First-principles data

With r2SCAN+rVV10, we obtain for Tl5Ag4Te4 (I4/m) a volume of 28 Å³/atom.